Computed values

At the G0W0@r2SCAN level, ScHfTe₃ in Imm2 (start: r²SCAN) shows a G0W0 quasiparticle weight at the Fermi level (r2SCAN starting point) of 0.66, a G0W0 band narrowing at the Fermi level (r2SCAN starting point) of -4 % and a width of the occupied bands in r²SCAN-based single-shot GW of 6.51 eV.